{"formula": "trigonal Ge₃Te₂Se", "sg": "P3̄m1, trigonal", "case": "(101̄1)-oriented surface", "xc": "r²SCAN+rVV10", "remark": "perhaps lowered by a distortion", "surface energy γ [J/m2]": 0.37}
{"formula": "tetragonal Fe₄IrAl₅", "sg": "P4/mmm, tetragonal", "case": "(110)-oriented surface, 6.1 Å thick", "xc": "HISS", "remark": "doubtful: it includes the strain energy of another functional's geometry", "surface energy γ [J/m2]": 1.14}
{"formula": "Cu4P3Se4", "sg": "P-1", "case": "(101) surface, ending in CuSe over P", "xc": "r²SCAN", "surface energy γ [J/m2]": 0.42}
{"formula": "rhombohedral Na₂CrO₄", "sg": "R3̄, rhombohedral", "case": "(022̄1)-oriented surface, spin-paired calculation", "xc": "r²SCAN+U", "surface energy γ [J/m2]": 0.40}
{"formula": "trigonal Cu₂Al₃", "sg": "P3̄m1, trigonal", "case": "(011̄2)-oriented surface", "xc": "r²SCAN", "surface energy γ [J/m2]": 1.09}
{"formula": "SC16 GaAs", "case": "(100)-oriented surface", "xc": "r²SCAN", "surface energy γ [J/m2]": 0.55, "experiment": "GaAs (F-43m): surface energy 0.87 J/m² ((110) face, fracture energy, fracture experiments)"}
{"formula": "tetragonal Ti₃TcO", "sg": "P4/nmm, tetragonal", "case": "(001)-oriented surface", "xc": "PBEsol", "surface energy γ [J/m2]": 0.86}
{"formula": "TiNbSi", "sg": "P-62m", "case": "(10-10) surface, 11.7 Å film", "xc": "mBEEF", "remark": "doubtful: it includes the strain energy of another functional's geometry", "surface energy γ [J/m2]": 2.48}